First-principles data

Q: What does MACE-MPA-0 (machine-learned potential) give for NiTaB₂ in Pnma?
A: The cell volume (16 atoms) is 152.0 Å³ and the volume per atom is 9.500 Å³.